Computed values

PbMoHf₂ [P4/mmm] / DFT (PBEsol) / conventional cell volume (4 atoms) 79.67 Å³
HfZrSe2Te2 [P-3m1] / r²SCAN+D3(BJ) / unit-cell volume 167.5 Å³ / number of formula units Z 1
HgSrN [P42/mmc] / DFT (PBE) / volume of the conventional unit cell (6 atoms) 135.3 Å³
Ta₂CSi [Pmc2₁] / r2SCAN meta-GGA / unit cell volume 112.2 Å³ / number of formula units Z 2 / volume per atom 14.03 Å³
MnS [Cmc2₁] / PET-OMat-S (machine-learned potential) (remark: doubtful) / volume of the unit cell (8 atoms) 180.7 Å³
Cu₃Al₂Ni [Pmmm] / DFT (PBEsol) / volume of the conventional unit cell 71.64 Å³ / number of atoms in the cell 6
SnMgSb₂ [R3m] / r²SCAN+rVV10 / volume of the conventional unit cell (hexagonal axes) 411.4 Å³ / number of formula units Z 3 / volume per atom 34.28 Å³
Cr₅Mo₃ [Cmmm] / r2SCAN meta-GGA / unit cell volume 217.8 Å³ / number of formula units Z 2